Calculated properties

| Crystal | Symmetry | Case | Theory | Remark | Result |
|---|---|---|---|---|---|
| Ga₂TeSe₂ | Cc | - | r2SCAN and r2SCAN+rVV10 | - | highest infrared-active longitudinal optical mode frequency 290 cm^-1 |
| Sc₃Mg₃PtAu₂ | P6̄2m | - | r2SCAN | - | number of electrons in occupied 3d states per Sc atom 1.9; E_F-referenced center of mass of the occupied Sc 3d partial DOS -1.86 eV; number of electrons in occupied 5d states per Pt atom 9.3; E_F-referenced center of mass of the occupied Pt 5d partial DOS -3.72 eV; number of electrons in occupied 5d states per Au atom 9.7; E_F-referenced center of mass of the occupied Au 5d partial DOS -5.30 eV |
| Se₂S | C2 | Se vacancy (V_Se), in the growth that favours it most | r2SCAN+rVV10 with HSE06 band edges | From another starting structure this defect rearranged the whole cell, so a lower form exists, its energies are upper limits, and its levels may be wrong | formation energy E_f of the defect with charge +2 for a Fermi level at the top of the valence band 1.38 eV; formation energy E_f of the defect with charge +1 for a Fermi level at the top of the valence band 1.12 eV; formation energy E_f of the defect with charge 0 for a Fermi level at the top of the valence band 1.36 eV; formation energy E_f of the defect with charge -1 for a Fermi level at the top of the valence band 2.14 eV; formation energy E_f of the defect with charge -2 for a Fermi level at the top of the valence band 3.53 eV |
| SrBiCdFeO₆ | R3 | - | G0W0 from r2SCAN | - | spin splitting of the conduction band edge (r2SCAN+G0W0) 0.00 eV; quasiparticle spin splitting of the VB edge in r²SCAN-based G_0W_0 0.00 eV |